Computed values

HISS predicts that Zn2CuY3 in P4/mmm has a cell volume V (Z = 1) of 135.3 Å³. r2SCAN meta-GGA gives Nb2Sc2F13 in P-1 a unit cell volume of 236.8 Å³ and a number of formula units Z of 1. r2SCAN meta-GGA predicts that PdGa2 in Fm-3m has a volume of the conventional unit cell of 207.6 Å³, a number of atoms in the cell of 12 and a volume per atom of 17.30 Å³. DFT-LDA predicts that ordered HgSe0.5Te0.5 in R3m has a volume of the conventional unit cell (hexagonal axes, 12 atoms) of 372.0 Å³. r2SCAN meta-GGA predicts that Zn2P3N6 in I-43m has a volume of the unit cell of 514.8 Å³ and a number of formula units Z of 4. SCAN+rVV10 gives BaSiN2 in I-42d a unit cell volume (16 atoms) of 228.6 Å³ and a volume per atom of 14.28 Å³. DFT (PBEsol) gives NiCo2Fe in P4/mmm a unit cell volume (4 atoms) of 42.29 Å³. r2SCAN meta-GGA predicts that Pt5Nb3 in P4/mmm has a unit-cell volume (8 atoms) of 127.9 Å³. r2SCAN meta-GGA predicts that MgCu3 in Pm-3m has a cell volume (4 atoms) of 51.77 Å³ and a volume per atom of 12.94 Å³. r²SCAN+rVV10 gives Fe2CoSe4 in I-4 a unit cell volume of 317.0 Å³ and a number of formula units Z of 2. PET-OMat-S (machine-learned potential) predicts that L21 InPd2Hf has a unit-cell volume of 286.2 Å³, a number of formula units Z of 4 and a volume per atom of 17.89 Å³. r2SCAN meta-GGA gives InAl2CNO in R-3m a unit cell volume (hexagonal axes) of 416.3 Å³ and a number of formula units Z of 6. DFT (PBEsol) gives Ir4Cu3Si2 in P-3m1 a unit-cell volume of 113.3 Å³, a number of atoms in the cell of 9 and a volume per atom of 12.59 Å³. rev-vdW-DF2 predicts that CdSiS2 in P-6m2 has a unit cell volume of 176.4 Å³ and a number of atoms in the cell of 8. r2SCAN meta-GGA gives half-Heusler MgNaP a conventional cell volume of 252.0 Å³ and a number of atoms in the cell of 12. PBEsol+D3 predicts that Ag2GaBSe4 in I-4 has a cell volume V of 340.8 Å³ and a number of formula units Z of 2.